Calculated properties

Calculations on HfPd₂Cu (Pmmn) with PET-MAD-S 1.6 (machine-learned potential) yield an atomic volume of 15.2 A^3/atom.
Calculations on ordered W₀.₅Mo₂.₅Pt (P4̄m2) with PET-OMat-S (machine-learned potential) yield an atomic volume of 15.7 A^3/atom.
Calculations on Cu₂ZnGeTe₂S₂ (C2) with r2SCAN+rVV10 yield an atomic volume of 22.2 A^3/atom.
With r2SCAN+rVV10, we obtain for K₂LiBiCl₆ (P2₁/c) an atomic volume of 26.4 A^3/atom.
With HSE06, we obtain for Mg₂Ga₂O₅ (R3m) an atomic volume of 10.9 A^3/atom.
Calculations on Ba3CrHf2O9 (C2/m) with r2SCAN+U yield an atomic volume of 13.7 A^3/atom.
With r2SCAN, we obtain for Mg₂Rh₂Ga (P4/mbm) an atomic volume of 16.4 A^3/atom.
With r2SCAN, we obtain for barium zinc germanate (BaZnGeO₄) (P6₃) an atomic volume of 15.9 A^3/atom.
With SevenNet-l3i5 (machine-learned potential), we obtain for KRbNaHoF₆ (P4/nmm) an atomic volume of 18.5 A^3/atom.
With vdW-DF2, we obtain for VReS₃Se (P3m1) an atomic volume of 20.5 A^3/atom.
With MACE-MPA-0 (machine-learned potential), we obtain for HfTaCd (P4/nmm) (remark: doubtful: it relaxed to a cell whose proportions differ from the given one's by over 8%) an atomic volume of 20.8 A^3/atom.
With r2SCAN+rVV10, we obtain for GaTaMoO₇ (P2₁/c) (spin-unpolarized) an atomic volume of 11.1 A^3/atom.